DFT results

Within PET-OMAD-S (machine-learned potential), ZrIrP in F4̄3m is found to have a unit cell volume (Z = 4) of 214.0 Å³ and a volume per atom of 17.83 Å³. FeAs2 in Pnnm was studied in GGA-PBE, where its unit cell volume (6 atoms) equals 92.23 Å³. Within rev-vdW-DF2, InBN₂ in P6̄m2 is found to have a unit cell volume (Z = 1) of 57.87 Å³. Ag₁₀AuTc(PO₄)₄ in I4̄ was studied in r²SCAN, where its cell volume V (64 atoms) equals 947.2 Å³.